Simulation summary

When Rb2SBr4 [I4/mmm] is calculated with r²SCAN, the conventional cell volume is 529.6 Å³ and the number of formula units Z is 2.
When CrIrCoPb [F-43m] is calculated with PBE, the volume of the conventional unit cell (Z = 4) is 250.1 Å³.
When WMoSe2Te2 [P3m1] is calculated with rev-vdW-DF2, the unit cell volume (6 atoms) is 137.0 Å³ and the volume per atom is 22.83 Å³.
We ran r²SCAN on Sc6AuP2Se3 [C2/m] and found that its conventional cell volume is 482.6 Å³, its number of formula units Z is 2 and its volume per atom is 20.11 Å³.
We ran rev-vdW-DF2 on Al2TeSe [P-6m2] and found that its cell volume is 224.9 Å³ and its number of formula units Z is 2.
We ran r²SCAN on Rh5Ga2P [Pbam] and found that its unit cell volume (16 atoms) is 216.6 Å³.
We ran PET-OMat-S+D3(BJ) (machine-learned potential) on Ga2Te3 [Cc] and found that its unit cell volume (Z = 4) is 615.9 Å³.
We ran rVV10 on CCl2OS [P21/c] and found that its cell volume (20 atoms) is 418.8 Å³.
When Pt2Zn2Si [P-3m1] is calculated with MS1, the cell volume V is 76.84 Å³ and the number of formula units Z is 1.
When Na3Li2Cu3Ti4O12 [Cmcm] is calculated with r2SCAN+U, the conventional cell volume is 1037 Å³ and the number of formula units Z is 4.
We ran r²SCAN on SrCaPd [P21/c] and found that its unit cell volume is 381.1 Å³ and its number of atoms in the cell is 12.
We ran OFR2 on Y3IrCu2Al3 [P-62m] and found that its unit-cell volume is 170.3 Å³ and its number of atoms in the cell is 9.
We ran r²SCAN on LiAu8 [I4/mmm] and found that its unit cell volume (18 atoms) is 306.5 Å³.
We ran PBE on PtSi [Pm-3m] and found that its unit-cell volume is 29.30 Å³, its number of formula units Z is 1 and its volume per atom is 14.65 Å³.
We ran PBEsol on Pd2AuNiSn4 [P-3m1] and found that its unit cell volume is 156.6 Å³, its number of atoms in the cell is 8 and its volume per atom is 19.57 Å³.
When LuSiO [R-3m] is calculated with vdW-DF2, the volume of the conventional unit cell (hexagonal axes) is 314.7 Å³ and the number of formula units Z is 6.
When HgSn2Se3 [I4/mmm] is calculated with LDA, the unit cell volume is 291.7 Å³, the number of atoms in the cell is 12 and the volume per atom is 24.31 Å³.
We ran HSEsol on Sc4Ti3O12 [P-1] and found that its volume of the unit cell is 396.0 Å³ and its number of atoms in the cell is 38.
We ran r2SCAN+rVV10 on LuInV2O8 [I-4m2] and found that its volume of the unit cell (Z = 2) is 297.1 Å³.
We ran r²SCAN on AgBiO2 [R-3m] and found that its cell volume (hexagonal axes, Z = 3) is 220.4 Å³.
We ran HSE06+D3 on Y2SiCl2 [R-3m] and found that its volume of the conventional unit cell (hexagonal axes, 15 atoms) is 377.4 Å³.
We ran optB86b-vdW on Sn2TaS3Te3 [P3m1] and found that its volume of the conventional unit cell (Z = 1) is 228.9 Å³ and its volume per atom is 25.44 Å³.
We ran r2SCAN+rVV10 on BiSnI2 [R-3m] and found that its conventional cell volume (hexagonal axes, Z = 6) is 955.9 Å³.
We ran MACE-MPA-0 (machine-learned potential) on ZrAgCu4 [F-43m] and found that its unit cell volume (Z = 4) is 344.9 Å³.